DFT results

[RPA@r2SCAN] 2H-AsGa: energy relative to the zinc blende structure = 9.04 meV/atom